Calculated properties

| Crystal | Symmetry | Case | Theory | Volume [Å³/atom] |
|---|---|---|---|---|
| Y0.476Hf0.524NiAl | No. 189 | disordered solid solution | DFT-r2SCAN | 16.6 |